AlB4W in Immm, orthorhombic by r2SCAN -> plasma frequency 5.94 eV, rms Fermi velocity 6.02 ×10⁵ m/s, resistivity times mean free path 9.41 ×10⁻¹⁶ Ω m², lowest plasma frequency 5.10 eV, highest plasma frequency 6.71 eV, resistivity times mean free path along best axis 8.03 ×10⁻¹⁶ Ω m²
Co2B (dicobalt boride) in I4/mcm, tetragonal by r2SCAN -> plasma frequency 4.23 eV, rms Fermi velocity 3.80 ×10⁵ m/s, resistivity times mean free path 12.6 ×10⁻¹⁶ Ω m², lowest plasma frequency 3.87 eV, highest plasma frequency 4.39 eV, resistivity times mean free path along best axis 11.3 ×10⁻¹⁶ Ω m²
Au3Cs5F in I4/mcm, tetragonal by r2SCAN -> plasma frequency 1.26 eV, rms Fermi velocity 2.12 ×10⁵ m/s, resistivity times mean free path 70.1 ×10⁻¹⁶ Ω m², lowest plasma frequency 1.22 eV, highest plasma frequency 1.28 eV, resistivity times mean free path along best axis 66.9 ×10⁻¹⁶ Ω m²
Ni3Pt4Rh2 in C2/m, monoclinic by r2SCAN -> plasma frequency 4.37 eV, rms Fermi velocity 3.17 ×10⁵ m/s, resistivity times mean free path 9.51 ×10⁻¹⁶ Ω m², lowest plasma frequency 3.86 eV, highest plasma frequency 4.78 eV, resistivity times mean free path along best axis 8.04 ×10⁻¹⁶ Ω m²
Au4SnSr in C2/m, monoclinic by r2SCAN -> plasma frequency 3.76 eV, rms Fermi velocity 5.71 ×10⁵ m/s, resistivity times mean free path 21.2 ×10⁻¹⁶ Ω m², lowest plasma frequency 3.69 eV, highest plasma frequency 3.83 eV, resistivity times mean free path along best axis 20.4 ×10⁻¹⁶ Ω m²
GeLa2Ru3 in R-3m, rhombohedral by r2SCAN -> plasma frequency 3.27 eV, rms Fermi velocity 3.14 ×10⁵ m/s, resistivity times mean free path 16.6 ×10⁻¹⁶ Ω m², lowest plasma frequency 3.21 eV, highest plasma frequency 3.30 eV, resistivity times mean free path along best axis 16.2 ×10⁻¹⁶ Ω m²
Ag2Bi5Ca5 in C2/m, monoclinic by r²SCAN+rVV10 -> plasma frequency 2.27 eV, rms Fermi velocity 4.53 ×10⁵ m/s, resistivity times mean free path 47.4 ×10⁻¹⁶ Ω m², lowest plasma frequency 1.72 eV, highest plasma frequency 3.07 eV, resistivity times mean free path along best axis 28.0 ×10⁻¹⁶ Ω m²
Ba3Ca3Sr in P6/mmm, hexagonal by r2SCAN -> plasma frequency 1.05 eV, rms Fermi velocity 1.71 ×10⁵ m/s, resistivity times mean free path 87.2 ×10⁻¹⁶ Ω m², lowest plasma frequency 0.91 eV, highest plasma frequency 1.28 eV, resistivity times mean free path along best axis 62.6 ×10⁻¹⁶ Ω m²
Ca2ScS3 in P-3m1 by r2SCAN -> plasma frequency 3.11 eV, rms Fermi velocity 5.24 ×10⁵ m/s, resistivity times mean free path 27.2 ×10⁻¹⁶ Ω m², lowest plasma frequency 1.40 eV, highest plasma frequency 3.68 eV, resistivity times mean free path along best axis 19.5 ×10⁻¹⁶ Ω m²
Hf6CoSb2 in P-62m by r2SCAN -> plasma frequency 3.36 eV, rms Fermi velocity 4.05 ×10⁵ m/s, resistivity times mean free path 17.9 ×10⁻¹⁶ Ω m², lowest plasma frequency 1.66 eV, highest plasma frequency 5.32 eV, resistivity times mean free path along best axis 7.27 ×10⁻¹⁶ Ω m²
CrPt2S6 in C2/m, monoclinic by r²SCAN+rVV10 -> plasma frequency 1.86 eV, rms Fermi velocity 2.68 ×10⁵ m/s, resistivity times mean free path 40.0 ×10⁻¹⁶ Ω m², lowest plasma frequency 1.30 eV, highest plasma frequency 2.34 eV, resistivity times mean free path along best axis 25.6 ×10⁻¹⁶ Ω m²
CuLaZn in P-6m2, hexagonal by r2SCAN -> plasma frequency 4.78 eV, rms Fermi velocity 4.92 ×10⁵ m/s, resistivity times mean free path 12.1 ×10⁻¹⁶ Ω m², lowest plasma frequency 3.73 eV, highest plasma frequency 5.22 eV, resistivity times mean free path along best axis 10.4 ×10⁻¹⁶ Ω m²
Hf2MoAu in P4/mmm by r2SCAN -> plasma frequency 4.85 eV, rms Fermi velocity 4.78 ×10⁵ m/s, resistivity times mean free path 10.6 ×10⁻¹⁶ Ω m², lowest plasma frequency 4.69 eV, highest plasma frequency 4.93 eV, resistivity times mean free path along best axis 10.4 ×10⁻¹⁶ Ω m²
CoSi2Zr6 in P-62m, hexagonal by r2SCAN -> plasma frequency 3.41 eV, rms Fermi velocity 2.65 ×10⁵ m/s, resistivity times mean free path 11.8 ×10⁻¹⁶ Ω m², lowest plasma frequency 2.61 eV, highest plasma frequency 4.60 eV, resistivity times mean free path along best axis 6.69 ×10⁻¹⁶ Ω m²
AlCo2La in P63/mmc, hexagonal by r2SCAN -> plasma frequency 3.85 eV, rms Fermi velocity 4.39 ×10⁵ m/s, resistivity times mean free path 16.4 ×10⁻¹⁶ Ω m², lowest plasma frequency 3.18 eV, highest plasma frequency 4.14 eV, resistivity times mean free path along best axis 14.9 ×10⁻¹⁶ Ω m²
La6NPtRh2 in R3, rhombohedral by r2SCAN -> plasma frequency 1.43 eV, rms Fermi velocity 1.62 ×10⁵ m/s, resistivity times mean free path 41.3 ×10⁻¹⁶ Ω m², lowest plasma frequency 1.39 eV, highest plasma frequency 1.45 eV, resistivity times mean free path along best axis 40.5 ×10⁻¹⁶ Ω m²